Computed values

With r2SCAN with HSE06 band edges, we obtain for interstitial H in orthorhombic-I ZrO2 (Pbca) (in the growth that favours it most) a formation energy with the Fermi level at midgap of 0.66 eV.

With DFT-r2SCAN, we obtain for orthorhombic ScZrTi (Cmcm) an E<sub>form</sub> of 0.1 eV atom⁻¹.

With DFT-r2SCAN, we obtain for Nb6Cr (C2/m) (+2% biaxial strain in the (010) plane) a maximum first-shell Nb–neighbour separation r<sub>max</sub> of 3.470 angstrom and a lattice strain perpendicular to the (010) planes of -2.325 %.

Calculations on GdRuO4 (C2/c) with DFT-HSE06 yield a calculated smallest direct gap of 2.27 eV.

With DFT-r2SCAN, we obtain for spinel ZnFe<sub>2</sub>O<sub>4</sub> a net spin moment of 0.0 μB/atom.

With MACE-MPA-0 (machine-learned potential), we obtain for orthorhombic Sc<sub>2</sub>SnSb (Cmcm) a V/N of 25 Å³ per atom.

Calculations on monoclinic La<sub>3</sub>Ir<sub>4</sub>Ga<sub>2</sub> (C2/m) with DFT-r2SCAN yield a V/N of 22 Å³ per atom.

Calculations on monoclinic BaBiCuTe<sub>3</sub> (P2<sub>1</sub>/m) with r2SCAN+rVV10 yield a hole mass along the b-axis of 0.32 m_e, an effective hole mass 6° away from the [10−1] direction of 22 m_e and an effective hole mass 5° away from the [101] direction of 30 m_e.

With r2SCAN+rVV10, we obtain for hexagonal Y<sub>6</sub>AuBi<sub>2</sub> (P-62m) a 4d-projected local density of states at the Fermi level per eV per yttrium atom of 0.72, a 5d-projected local density of states at the Fermi level per eV per gold atom of 0.081, a 6s-projected local density of states at the Fermi level per eV per bismuth atom of 0.013 and a 6p-projected local density of states at the Fermi level per eV per bismuth atom of 0.084.

Calculations on the (601) surface of Fe8Co2Ga (C2/m) with DFT-r2SCAN yield an electron work function of 4.8 eV.

With r2SCAN with spin–orbit coupling, we obtain for conduction-band electrons in low-temperature monoclinic BaBiO<sub>3</sub> (P2<sub>1</sub>/c) (remark: The undoped crystal's own electrons and holes change the coefficient by 10 μV/K or more up to 10¹⁸ per cm³ at 300 K, up to 10¹⁹ at 600 K and up to 10²⁰ at 900 K, and the second set's often at heavier doping and lower temperature too. Those values hang on the gap, and on giving electrons and holes the same relaxation time. r2SCAN usually makes a gap too narrow. HSE06 gives these bands a gap of 0.60 eV) a peak relaxation-time-normalized power factor at 300 K with S at least 100 μV K⁻¹ in absolute value of 4.6 ×10¹⁰ W/(m K² s) and a peak relaxation-time-normalized power factor at 600 K with S at least 100 μV K⁻¹ in absolute value of 21 ×10¹⁰ W/(m K² s).

With DFT-r2SCAN, we obtain for CmIn (P4/mmm) a N_6d(E<sub>F</sub>) of curium in states/(eV·Cm atom) of 0.72, a N_5f(E<sub>F</sub>) of curium in states/(eV·Cm atom) of 0.13, a 5s-projected local density of states at the Fermi level per eV per indium atom of 0.034 and a 5p-projected local density of states at the Fermi level per eV per indium atom of 0.39.

With revPBE+D3, we obtain for orthorhombic BaGd<sub>2</sub>CuO<sub>5</sub> (Pnma) (remark: in its own antiferromagnetic order) a net spin moment of 0.0 μB/atom.

Calculations on orthorhombic CuPdAsSe<sub>2</sub> (Cmc2<sub>1</sub>) with DFT-r2SCAN yield a modulus of rigidity (G) of 30.0 GPa, a Young's modulus of 81.3 GPa, a Poisson's ratio of 0.35, a mass per unit volume of 6.81 g/cc, a modulus of hydrostatic compression of 92.2 GPa and a universal anisotropic index of 0.73.

Calculations on orthorhombic Ba<sub>3</sub>SrAs<sub>2</sub>N (Immm) with r2SCAN+rVV10 yield a bulk elastic modulus of 40 GPa.

With DFT-r2SCAN, we obtain for a configurationally random alloy of Ba<sub>3</sub>V<sub>1.5</sub>Nb<sub>0.5</sub>O<sub>8</sub> (R-3m) an E<sub>mix</sub> of 2.7 meV atom⁻¹, a regular-solution interaction parameter of 0.095 eV per shared site, a mass per unit volume of 5.21 g/cc and a relative excess volume V^E/V<sub>Vegard</sub> of 0.0 %.

Calculations on Cs2UO2Br4 (C2/m) with MACE-MPA-0 (machine-learned potential) yield a lowest zone-centre optic mode frequency (negative when imaginary) of 21.59 cm⁻¹.

Calculations on NiFeGaO4 (P4122) with r2SCAN+U shifted to the HSE06 gap yield a static refractive index n(0) of 2.06, an ion-clamped dielectric constant of 4.26, a RI at 589 nm of 2.13, a birefringence in the long-wavelength limit of 0.016, an optical birefringence at 589 nm of 0.022 and an Abbe's number of 20.

With DFT-r2SCAN, we obtain for Cr3S4-type FeTi<sub>2</sub>S<sub>4</sub>(001) surface (top layer S, then Ti) a γ<sub>surf</sub> of 0.5 J m⁻².

With HSE06 with spin–orbit coupling, we obtain for tetragonal CuIn<sub>3</sub>P<sub>2</sub>Te<sub>2</sub> (P-4m2) an undoped a-axis Seebeck coefficient at 600 K of -346 uV/K, an undoped a-axis Seebeck coefficient at 900 K of -237 uV/K, a c-axis Seebeck coefficient α<sub>c</sub> (undoped, T = 600 K) of -535 uV/K and a c-axis Seebeck coefficient α<sub>c</sub> (undoped, T = 900 K) of -400 uV/K.

With DFT-r2SCAN, we obtain for Ga2NP (P3m1) a lowest zone-centre optic mode frequency (negative when imaginary) of 70.14 cm⁻¹.

Calculations on triclinic RbInBr<sub>6</sub> (P1) with r2SCAN+rVV10 yield a splitting of the top two valence bands of 0.06 eV.

With r2SCAN with HSE06 band edges, we obtain for Zn vacancy in Ag2ZnSiS4 (Pc) (in the growth that favours it most) (remark: further charges may be stable) a defect formation energy at the valence band maximum (q = +3) of 1.98 eV, a defect formation energy at the valence band maximum (q = +2) of 1.23 eV, a defect formation energy at the valence band maximum (q = +1) of 1.57 eV, a defect formation energy at the valence band maximum (q = 0) of 1.71 eV, a defect formation energy at the valence band maximum (q = -1) of 2.66 eV and a defect formation energy at the valence band maximum (q = -2) of 3.25 eV.

Calculations on HfPd5Zn (P4/mmm) with DFT-r2SCAN yield an electric field gradient V<sub>zz</sub> at Hf of -3.43 ×10²¹ V/m², an asymmetry parameter η of the Hf EFG tensor of 0.00, a Hf quadrupolar coupling constant C<sub>Q</sub> (absolute value) of 279 MHz, a highest ν<sub>NQR</sub>(Hf) of 59.9 MHz, an electric field gradient V<sub>zz</sub> at Zn of -1.56 ×10²¹ V/m² and an asymmetry parameter η of the Zn EFG tensor of 0.00.